DFT results

Within r2SCAN-L, monoclinic Hf2N4Zr [C2/m, No. 12] is found to have an energy of mixing ΔE_mix (reference states: Hf3N4 and Zr3N4, both in space group C2/m) of 3.922 meV atom⁻¹.